Calculated properties

According to r2SCAN, BeSc3B5 in P-62m has a bulk modulus B of 171 GPa. At the r2SCAN level, ReDyB4 in Pbam shows a bulk modulus B of 242 GPa.